Formula & Space group & Theory & Result \\
\hline
C16H12N2S2 & P21/m & r2SCAN+rVV10 & energy above hull 219 meV/atom; cohesive energy 5.18 eV/atom; density 1.59 g/cm³ \\
Mn$_2$F$_7$ & P$\bar{1}$ & r2SCAN+U+rVV10 & mean Bader charge (Mn) 2.13 e; mean Bader charge (F) -0.61 e \\
RbPaV$_2$O$_7$ & P4/mmm & DFT (r2SCAN) & mean electron effective mass 6.50 m_e \\
LaAg$_2$GeSb & P4/nmm & DFT (r2SCAN) & formation energy -0.52 eV/atom \\